Calculated properties

r2SCAN+rVV10 predicts that hexagonal FrMgI₃ (P6₃/mmc, #194) has an energy above hull (E_hull) of 0.0 meV per atom, a crystallographic density D_x of 5.12 g/cm3 and a ΔH_f (incl. SOC) of -1.448 eV atom⁻¹.
r2SCAN+rVV10 predicts that trigonal BaGaSb (P3m1, #156) has an energy above hull (E_hull) of 60 meV per atom, a cohesion energy of 3.53 eV atom⁻¹, a crystallographic density D_x of 5.73 g/cm3 and a ΔH_f (incl. SOC) of -0.843 eV atom⁻¹.
r2SCAN+rVV10 predicts that triclinic C₁₇H₁₂FN₃OS₂ (P1̄, #2) has an energy above hull (E_hull) of 278 meV per atom, a cohesion energy of 5.16 eV atom⁻¹ and a crystallographic density D_x of 1.63 g/cm3.
r2SCAN+rVV10 predicts that monoclinic Ba₄AsO (Cm, #8) has an energy above hull (E_hull) of 91 meV per atom, a cohesion energy of 3.90 eV atom⁻¹ and a crystallographic density D_x of 3.97 g/cm3.
r2SCAN+rVV10 gives cubic Bi₂MgS₄ (Fd3̄m, #227) an energy above hull (E_hull) of 63 meV per atom, a cohesion energy of 3.49 eV atom⁻¹, a crystallographic density D_x of 5.24 g/cm3 and a ΔH_f (incl. SOC) of -0.644 eV atom⁻¹.
r2SCAN+rVV10 predicts that HgIn2ICl (C2/m) has an energy above hull (E_hull) of 53 meV per atom, a cohesion energy of 2.32 eV atom⁻¹, a crystallographic density D_x of 6.12 g/cm3 and a ΔH_f (incl. SOC) of -0.544 eV atom⁻¹.
r2SCAN+U predicts that trigonal RaCaFe₄O₈ (P3̄1m, #162) has an energy above hull (E_hull) of 0.0 meV per atom, a crystallographic density D_x of 5.17 g/cm3 and a ΔH_f (incl. SOC) of -2.174 eV atom⁻¹.
r²SCAN predicts that rhombohedral FrSbF₆ (R3̄, #148) has an energy above hull (E_hull) of 0.0 meV per atom, a crystallographic density D_x of 5.01 g/cm3 and a ΔH_f (incl. SOC) of -2.775 eV atom⁻¹.
r²SCAN gives monoclinic rubidium dihydrogen orthophosphate (P2₁/c, #14) an energy above hull (E_hull) of 9 meV per atom, a cohesion energy of 4.47 eV atom⁻¹ and a crystallographic density D_x of 2.85 g/cm3. As measured, RbH2PO4 (tetragonal, I-42d) has a density of 2.8 g/cm³ (single crystal, 298 K).
r2SCAN+rVV10 gives monoclinic TlMnPaSe₄ (P2₁/m, #11) an energy above hull (E_hull) of 60 meV per atom, a cohesion energy of 4.42 eV atom⁻¹, a crystallographic density D_x of 7.08 g/cm3 and a ΔH_f (incl. SOC) of -1.055 eV atom⁻¹.
r2SCAN+rVV10 gives monoclinic SrGeSe₃ (P2₁/c, #14) an energy above hull (E_hull) of 77 meV per atom, a cohesion energy of 3.89 eV atom⁻¹ and a crystallographic density D_x of 4.90 g/cm3.
r2SCAN+rVV10 gives tetragonal potassium tetraiodopalladate(II) (K₂PdI₄) (I4/mmm, #139) an energy above hull (E_hull) of 37 meV per atom, a cohesion energy of 2.78 eV atom⁻¹, a crystallographic density D_x of 4.05 g/cm3 and a ΔH_f (incl. SOC) of -1.033 eV atom⁻¹.
r2SCAN+rVV10 predicts that monoclinic Cs₂AcScTe₄ (P2/m, #10) has an energy above hull (E_hull) of 48 meV per atom, a cohesion energy of 4.04 eV atom⁻¹, a crystallographic density D_x of 5.34 g/cm3 and a ΔH_f (incl. SOC) of -1.579 eV atom⁻¹.
r2SCAN+rVV10 predicts that C30H30HgN4 (P-1) has an energy above hull (E_hull) of 195 meV per atom, a cohesion energy of 4.93 eV atom⁻¹, a crystallographic density D_x of 1.82 g/cm3 and a ΔH_f (incl. SOC) of 0.015 eV atom⁻¹.
r²SCAN gives rhombohedral K₇PbBi₂B₁₅O₃₀ (R32, #155) an energy above hull (E_hull) of 19 meV per atom, a cohesion energy of 5.88 eV atom⁻¹, a crystallographic density D_x of 3.24 g/cm3 and a ΔH_f (incl. SOC) of -2.369 eV atom⁻¹.
r²SCAN predicts that cubic Rb₄SrNp₃O₁₂ (Im3̄m, #229) has an energy above hull (E_hull) of 0.0 meV per atom, a cohesion energy of 5.49 eV atom⁻¹, a crystallographic density D_x of 6.70 g/cm3 and a ΔH_f (incl. SOC) of -2.924 eV atom⁻¹.